Computed values

PET-OMat-S (machine-learned potential) run on PtCuAl (F-43m) finished: unit cell volume = 201.2 Å³, number of atoms in the cell = 12
MACE-MPA-0 (machine-learned potential) run on HfSn₂SiO₈ (Pmmm) finished: unit cell volume (Z = 1) = 138.6 Å³
r2SCAN meta-GGA run on PrZn₃WN₅ (P2₁) finished: unit cell volume (20 atoms) = 272.8 Å³
r2SCAN meta-GGA run on Ba₂Pd₇ (R-3m) finished: unit cell volume (hexagonal axes, Z = 6) = 1083 Å³